Calculated properties

## Ba$_2$LaTeO$_6$ in I4/m
r2SCAN results
interband ε$_2$ at 3 eV: 0.96
interband ε$_2$ at 5 eV: 0.53

## La2Au3Sb in Pmm2
r2SCAN results
plasma frequency: 3.01 eV
Fermi velocity v$_F$ (rms): 4.48 ×10⁵ m/s
product of resistivity and mean free path: 26.2 ×10⁻¹⁶ Ω m²
minimum unscreened plasma frequency: 1.91 eV
largest principal value of ω$_p$: 3.53 eV
best-axis ρλ: 19.4 ×10⁻¹⁶ Ω m²

## K$_4$H$_3$Br in P$\bar{3}$m1
r²SCAN+rVV10 shifted to the HSE06 gap results
direct absorption onset at α = 1 μm⁻¹: 4.60 eV
computed absorption onset energy minus bandgap: 0.34 eV
direct absorption onset at α = 10 μm⁻¹: 4.89 eV
589 nm absorption coefficient due to k-conserving transitions: 0.00 per μm
ideal solar cell efficiency for a 0.5 μm thick absorber with direct absorption only: 0.0 %

## ZnS$_{0.25}$Se$_{0.625}$Te$_{0.125}$/zinc selenide interface on a (001) GaAs substrate
HSE06+SOC results
conduction band offset (ZnSe relative to ZnS$_{0.25}$Se$_{0.625}$Te$_{0.125}$): -0.00234 eV
valence band offset (ZnS$_{0.25}$Se$_{0.625}$Te$_{0.125}$ relative to ZnSe): 0.160 eV
computed E$_g$(ZnS$_{0.25}$Se$_{0.625}$Te$_{0.125}$): 2.16 eV
computed E$_g$(ZnSe): 2.32 eV

## TiAg$_2$In in P4mm
PBEsol results
remark: without LO-TO splitting
maximum zone-center phonon frequency (no LO-TO splitting): 218 cm-1

## GaAl$_2$As$_2$Sb in Pm
r2SCAN results
lowest zone-center optical phonon frequency (negative if imaginary): 48.94 cm-1

## Zr$_5$Sn$_3$B in P6$_3$/mcm, (10$\bar{1}$0) surface plane, top layer Sn, then Zr
r2SCAN results
mean tensile surface stress (τ$_{11}$ + τ$_{22}$)/2: 2.7 N/m

## ordered Mg$_{1.5}$Zn$_{1.5}$Au in Cmcm
r2SCAN results
average Bader volume of Mg: 6.5 Å^3
average Bader volume of Au: 29.4 Å^3
average Bader volume of Zn: 20.3 Å^3